Within r2SCAN, ordered Hf0.25Zr0.75O2 (P1) is found to have a band edge's slope at 300 K (conduction edge at a fixed lattice) of -0.27 meV/K, a band edge's zero point shift (conduction edge at a fixed lattice) of -249 meV and a band edge's shift at 300 K (conduction edge at a fixed lattice) of -290 meV.
Within r2SCAN, chalcopyrite GaAs0.5P0.5 (I-42d) is found to have a band edge's slope at 300 K (valence edge at a fixed lattice) of 0.13 meV/K, a band edge's zero point shift (valence edge at a fixed lattice) of 25 meV and a band edge's shift at 300 K (valence edge at a fixed lattice) of 50 meV.
Within r2SCAN, aluminum antimonide (AlSb) is found to have a band edge's slope at 300 K (conduction edge at a fixed lattice) of -0.17 meV/K, a band edge's zero point shift (conduction edge at a fixed lattice) of -27 meV and a band edge's shift at 300 K (conduction edge at a fixed lattice) of -64 meV.
Within r2SCAN, MgZn2S3 (Cmc21) is found to have a band edge's slope at 300 K (valence edge at a fixed lattice) of 0.26 meV/K, a band edge's zero point shift (valence edge at a fixed lattice) of 77 meV and a band edge's shift at 300 K (valence edge at a fixed lattice) of 128 meV.